Formula  Space group  Functional  Result  experiment
B1 SrO  -  GW (G₀W₀@PBE)  calculated lowest direct band-gap energy E$_{dir}$ 5.037 eV  smallest direct gap 5.79 eV (NaCl type, single crystal, 2 K, direct gap at X point)
HfTiSi  F$\bar{4}$3m, #216  PET-OMat-S (machine-learned potential)  softest optical mode frequency at q = 0 (negative if unstable) 136.4 cm-1  -